Computed values

crystal	symmetry	case	theory	calculated bandgap [eV]
SrCaSSe	R3m	-	mTASK	4.12
Ta3VW4(110) surface	P4/mmm	film thickness 9.0 Å	HSE	0.00
TiBe8Si7As4P12	P1	-	HSE	1.72
WSn3S6Te2	P3m1	-	HSE12s	0.00